Within DFT-r2SCAN, Siᵢ in cubic Ti₃Ga₂N (P4₁32, no. 213) is found to have a binding energy (BE) of one additional Si atom of -4.38 eV, a V(host + one Si atom) − V(host) of 19.3 Å^3 and a total magnetic moment of the cell with one extra Si atom relative to the pristine cell of 0.00 μB.

Within DFT-r2SCAN, monoclinic Ge₂S₃ (P2₁/c, no. 14) is found to have a net magnetic moment μ of 0.0 Bohr magnetons per atom.

orthorhombic BaAgIn (Pnma, no. 62) was studied in DFT-r2SCAN, where its 5d-projected local density of states at the Fermi level per eV per barium atom equals 0.34, its 4d-projected local density of states at the Fermi level per eV per silver atom equals 0.026, its 5s-projected local density of states at the Fermi level per eV per indium atom equals 0.032 and its 5p-projected local density of states at the Fermi level per eV per indium atom equals 0.40.

Within DFT-HSE06, tetragonal Fr₅CuO₂Te (P4/mmm, no. 123) is found to have a computed band-gap energy of 1.5 eV.

Within DFT-r2SCAN, tetragonal Ca₂ScInO (P4/mmm, no. 123) is found to have a NN Sc–O separation of 2.29 Å, a NN Ca–O separation of 2.38 Å and a NN Ca–In separation of 3.30 Å.

Hole carriers in antiperovskite Sc₃InC (Pm-3m, no. 221) was studied in r²SCAN with spin–orbit coupling (remark: The undoped crystal's own electrons and holes change the coefficient by 10 μV/K or more up to 10²⁰ per cm³ at 300 K, up to 10²⁰ at 600 K and up to 10²¹ at 900 K, and the second set's often at heavier doping and lower temperature too. Those values, of which some even have their sign reversed, hang on the overlap, and on giving electrons and holes the same relaxation time. r2SCAN can close a real gap. HSE06 gives these bands no gap), where its peak τ-scaled power factor σS²/τ at 300 K equals 7.6 ×10¹⁰ W/(m K² s), its peak τ-scaled power factor σS²/τ at 600 K equals 23 ×10¹⁰ W/(m K² s) and its peak τ-scaled power factor σS²/τ at 900 K equals 31 ×10¹⁰ W/(m K² s).

the cubic LaIrSi (201) surface (P2₁3, no. 198) was studied in DFT-r2SCAN, where its surface energy per unit area equals 1.4 J m⁻².

tetragonal Y₄NpN₅ (I4/m, no. 87) was studied in DFT-r2SCAN, where its magnitude of the Np spin magnetic moment with spin-orbit coupling equals 2.49 μB.

Within HSE06 with spin–orbit coupling, electrons in As2SO6 (P21212) is found to have a peak τ-scaled power factor σS²/τ at 300 K of 13 ×10¹⁰ W/(m K² s), a peak τ-scaled power factor σS²/τ at 600 K of 26 ×10¹⁰ W/(m K² s) and a peak τ-scaled power factor σS²/τ at 900 K of 32 ×10¹⁰ W/(m K² s).

Within r²SCAN+U, cubic Fr₂NaCeBr₆ (Fm-3m, no. 225) is found to have a magnitude of the Ce spin magnetic moment with spin-orbit coupling of 0.99 μB and a net spin moment μS from a spin-orbit calculation of 0.99 μB per formula unit.

triclinic Na₂TlHgF₈ (P-1, no. 2) was studied in DFT-r2SCAN, where its electron effective mass along a direction 3° from [100] equals 33 m₀.

monoclinic C₆H₁₈Cl₄P₂Re (P2₁/c, no. 14) was studied in DFT-HSE06, where its computed smallest valence-to-conduction band separation at the same k-point equals 3.11 eV.

Within DFT-r2SCAN, orthorhombic Nd₂CoN₃ (Immm, no. 71) is found to have a formation energy per atom of -1.1 eV per atom.

The (001) surface of Sc2(SeO3)(SeO4)(TeO3) (P21/c) (ending in O over O, Se and Te, from the bulk band edges) was studied in DFT-HSE06, where its surface EA equals 3.1 eV.

Within r²SCAN+rVV10, monoclinic K₂LaCeTe₄ (P2/m, no. 10) is found to have a number of 3p electrons per potassium atom in filled states of 6.0, a mean energy of the filled potassium 3p states measured from the valence band edge of -14.14 eV, a number of 5d electrons per lanthanum atom in filled states of 1.8, a number of 4f electrons per lanthanum atom in filled states of 0.2, a mean energy of the filled lanthanum 4f states measured from the valence band edge of -1.48 eV and a number of 5d electrons per cerium atom in filled states of 1.8.

Within DFT-r2SCAN, tetragonal ordered Hf₀.₇₅Ti₀.₂₅Fe (P4/mmm, no. 123) is found to have a ħω_p (intraband, unscreened) of 3.10 eV, a smallest principal value of unscreened ħω_p of 2.64 eV, a lowest-energy plasmon of 16.12 eV, a solar absorptivity of the opaque material of 46 %, a daylight transmission at 10 nm thickness of 18 % and a width of the hyperbolic region of 0.00 eV.